We ran r²SCAN on La3PtCu in P-1 and found that its ΔEf is -0.54 eV/atom.